At the r2SCAN shifted to the HSE06 gap level, type-V clathrate Si shows a calculated onset above band gap of 0.47 eV, an onset of direct absorption at 10 per μm of 3.06 eV, a direct absorption at 589 nm of 0.085 per μm and an efficiency of an ideal solar cell 0.5 μm thick by direct absorption of 12.5 %. At the r2SCAN+rVV10 shifted to the HSE06 gap level, W3Te2Se4 (#187) shows a calculated onset above band gap of 0.54 eV, an onset of direct absorption at 10 per μm of 1.74 eV, a direct absorption at 589 nm of 14 per μm and an efficiency of an ideal solar cell 0.5 μm thick by direct absorption of 19.4 %.